Computed values

MgAlGaSnAs4 (space group No. 82) by r²SCAN+D3(BJ) → cell volume (Z = 2) 395.5 Å³
LiLaPbP2 (space group No. 47) by PET-OMAD-S (machine-learned potential) → unit cell volume 107.6 Å³, number of atoms in the cell 5, volume per atom 21.53 Å³
Cu2In2TiS4 (space group No. 132) by r²SCAN+rVV10 → cell volume (18 atoms) 384.5 Å³, volume per atom 21.36 Å³
CsRbPdCl4 (space group No. 47) by N12 → unit-cell volume 250.0 Å³, number of formula units Z 1
ZrTaN2 (space group No. 164) by r2SCAN → unit cell volume (Z = 1) 46.37 Å³, volume per atom 11.59 Å³
alpha-SrSi2 by r2SCAN → unit cell volume 279.6 Å³, number of atoms in the cell 12
DyMg3 (space group Fm-3m) by r2SCAN → unit cell volume 387.4 Å³, number of formula units Z 4, volume per atom 24.21 Å³
Y2ScAlN4 (space group I-4m2) by PET-MAD-S 1.6 (machine-learned potential) → unit cell volume 199.8 Å³, number of formula units Z 2
TaNb2Mo3 (space group No. 65) by PET-OMat-S (machine-learned potential) → cell volume V (12 atoms) 203.0 Å³
Sr2LaFe3O9 (space group No. 164) by MACE-MPA-0 (machine-learned potential) → cell volume V 181.8 Å³, number of atoms in the cell 15, volume per atom 12.12 Å³
PtNiSi2 (space group Pmn21) by r2SCAN → volume of the conventional unit cell 108.7 Å³, number of atoms in the cell 8
Ti3Cu2Si3 (space group No. 63) by PBE → conventional cell volume 455.4 Å³, number of formula units Z 4
Rb3RhF6 (space group No. 148) by LDA → unit cell volume (hexagonal axes, 30 atoms) 516.6 Å³, volume per atom 17.22 Å³
Ba5(BO3)3F (space group No. 62) by vdW-DF3-opt2 → cell volume V 1148 Å³, number of atoms in the cell 72
HfTiNb2C2N2 (space group No. 156) by LDA → conventional cell volume 84.25 Å³, number of formula units Z 1
hexagonal TiB2 by LDA → unit cell volume (Z = 1) 24.63 Å³, volume per atom 8.209 Å³